Computed values

According to r2SCAN+rVV10, monoclinic C10H11Cl2NO2 [Pc] has a bulk modulus of 12 GPa.